Simulation summary

- trigonal Bi2S in P-3m1, trigonal: PBE+D3(BJ) volume of the unit cell 341.5 Å³, number of atoms in the cell 12
- Ba2AlSi3 in Imm2: optB86b-vdW volume of the conventional unit cell (Z = 2) 310.2 Å³